Calculated properties

Crystal  Space group  System  Functional  Remark  Formation energy [eV per atom]
MgBe2Se3  Cc, #9  -  r²SCAN  -  -1.07
ordered Ge0.25Si0.75C  P-4m2, #115  -  SevenNet-0 (machine-learned potential)  -  -0.12
NbIrCoCu  F-43m, #216  -  vdW-DF2  doubtful: it includes the strain energy of another functional's geometry  -0.09
Y2ScNbO7  Imma, #74  -  r²SCAN  -  -3.60
MnNpF6  Fm-3m, #225  -  r²SCAN+U  -  -3.59
ZnFe2S4  Pc, #7  -  HSE06  -  -0.67
BaCa2Al2O6  P21/c, #14  non-spin-polarized  r²SCAN  -  -3.14
Zr5Ge3  I4/mcm, #140  -  r²SCAN  -  -0.81
Ba2InIrO6  C2/m, #12  -  r²SCAN  -  -2.05
Na2Ag3OsO6  C2/m, #12  -  r²SCAN  -  -0.97
Tb3Al  Pm-3m  -  PBEsol  -  -0.21
Mg2InSbO6  R3  -  r²SCAN  -  -2.25
LiCeSn  P63mc, #186  -  r²SCAN  -  -0.71
La2RuGa2  C2/m  -  r²SCAN  -  -0.59
PbMnWO6  P312, #149  -  WC  doubtful: it includes the strain energy of another functional's geometry  -1.84
Ni1.5Zn0.5P2O7  C2/m, #12  random-alloy phase  r²SCAN+U  -  -2.14